PBE gives tetragonal BeSO4 [I-4] a calculated energy gap of 7.06 eV.
PBEsol gives Ca3Sb2 [P-3m1] (remark: without LO-TO splitting) a highest phonon wavenumber at q = 0 (without LO–TO splitting) of 188 cm^-1.
r²SCAN+rVV10 gives CaIrN [P42/mmc] an energy width of the hyperbolic regime of 0.21 eV, a chroma in the L*a*b* color space of 22, a CIELAB lightness of 72, an a* value of 18, a CIELAB b* of -12 and a smallest principal plasma frequency ħω_p of 2.49 eV.
r²SCAN predicts that trigonal AcAlGe2 [P-3m1] has an atomic volume of 24.7 Å³/atom.
r²SCAN+U+rVV10 gives monoclinic ordered MnBr0.5Cl1.5 [P21] a largest altermagnetic splitting between spin-up and spin-down bands of 0.36 eV, a mean altermagnetic spin-splitting energy ⟨ΔE⟩ of 0.073 eV and a stabilization energy of the best altermagnetic state over the best non-altermagnetic state of 8.0 meV per magnetic atom.
HSE06 predicts that NaP2N3F2 [Cm] has a calculated smallest valence-to-conduction band separation at the same k-point of 6.75 eV, a theoretical density of 2.38 g/cm3 and an energy above the convex hull of competing phases of -29 meV/atom.
r²SCAN+D4 predicts that TiNF [P4/nmm] has an atomic volume of 10.0 Å³/atom.
PET-OMat-S (machine-learned potential) gives PbCdTe2 [R-3m] (-0.75% biaxial strain in the (0001) plane) an E(ε) − E(0) of 0.623 meV/atom and an average in-plane stress (tensile positive) of -0.413 GPa.